Calculated properties

Within r²SCAN, CaUSbO2 [I4mm] is found to have a mean Bader basin volume (Ca) of 13.0 Å³, a mean Bader basin volume (U) of 19.0 Å³, a mean Bader basin volume (Sb) of 41.3 Å³ and a mean Bader basin volume (O) of 12.8 Å³.

orthorhombic ordered ScTe0.75Se0.25 [Cmmm] was studied in r²SCAN, where its mean Bader basin volume (Sc) equals 12.4 Å³, its mean Bader basin volume (Te) equals 37.9 Å³ and its mean Bader basin volume (Se) equals 30.6 Å³.

orthorhombic Rb4Pt2AsP [Amm2] was studied in r²SCAN+rVV10, where its mean Bader basin volume (Rb) equals 26.7 Å³, its mean Bader basin volume (Pt) equals 29.8 Å³, its mean Bader basin volume (As) equals 32.9 Å³ and its mean Bader basin volume (P) equals 29.9 Å³.

triclinic NaHgBr3 [P-1] was studied in r²SCAN+rVV10, where its mean Bader basin volume (Na) equals 9.8 Å³, its mean Bader basin volume (Hg) equals 22.9 Å³ and its mean Bader basin volume (Br) equals 38.7 Å³.

Within r²SCAN, monoclinic RuOF [P21/c] is found to have a mean Bader basin volume (Ru) of 12.1 Å³, a mean Bader basin volume (O) of 10.4 Å³ and a mean Bader basin volume (F) of 10.5 Å³.

rhombohedral Pb7SeBr12 [R-3] was studied in r²SCAN+rVV10, where its mean Bader basin volume (Pb) equals 25.2 Å³, its mean Bader basin volume (Se) equals 33.2 Å³ and its mean Bader basin volume (Br) equals 41.6 Å³.

Within r²SCAN, rhombohedral ZrVMn4 [R3m] is found to have a mean Bader basin volume (Zr) of 15.1 Å³, a mean Bader basin volume (V) of 14.2 Å³ and a mean Bader basin volume (Mn) of 15.6 Å³.

Within r²SCAN+rVV10, monoclinic RbCuTeSe3 [P21/m] is found to have a mean Bader basin volume (Rb) of 27.8 Å³, a mean Bader basin volume (Cu) of 13.9 Å³, a mean Bader basin volume (Te) of 22.3 Å³ and a mean Bader basin volume (Se) of 33.4 Å³.

Within r²SCAN+rVV10, monoclinic BaPuO2(TeO3)2 [C2/m] is found to have a mean Bader basin volume (Ba) of 24.1 Å³, a mean Bader basin volume (Pu) of 14.2 Å³, a mean Bader basin volume (Te) of 19.3 Å³ and a mean Bader basin volume (O) of 15.4 Å³.

orthorhombic ScFeAl [Imma] was studied in r²SCAN, where its mean Bader basin volume (Sc) equals 11.8 Å³, its mean Bader basin volume (Fe) equals 20.7 Å³ and its mean Bader basin volume (Al) equals 16.1 Å³.

Within r²SCAN, orthorhombic potassium tetrafluorogallate [Cmcm] is found to have a mean Bader basin volume (K) of 19.1 Å³, a mean Bader basin volume (Ga) of 6.5 Å³ and a mean Bader basin volume (F) of 14.9 Å³.

orthorhombic CaAgAuAl2 [Imm2] was studied in r²SCAN, where its mean Bader basin volume (Ca) equals 14.3 Å³, its mean Bader basin volume (Ag) equals 25.0 Å³, its mean Bader basin volume (Au) equals 32.8 Å³ and its mean Bader basin volume (Al) equals 15.2 Å³.

Within r²SCAN+rVV10, K3OI [Pm-3m] is found to have a mean Bader basin volume (K) of 21.9 Å³, a mean Bader basin volume (O) of 21.8 Å³ and a mean Bader basin volume (I) of 57.2 Å³.

Within r²SCAN, monoclinic La8IrGa2 [C2/m] is found to have a mean Bader basin volume (La) of 29.0 Å³, a mean Bader basin volume (Ir) of 34.9 Å³ and a mean Bader basin volume (Ga) of 33.5 Å³.

cubic AgIn2S4 [Fd-3m] was studied in r²SCAN, where its mean Bader basin volume (Ag) equals 22.0 Å³, its mean Bader basin volume (In) equals 15.1 Å³ and its mean Bader basin volume (S) equals 26.5 Å³.

K2Ag2HfS4 [C222] was studied in r²SCAN+rVV10, where its mean Bader basin volume (K) equals 22.5 Å³, its mean Bader basin volume (Ag) equals 22.2 Å³, its mean Bader basin volume (Hf) equals 13.6 Å³ and its mean Bader basin volume (S) equals 32.1 Å³.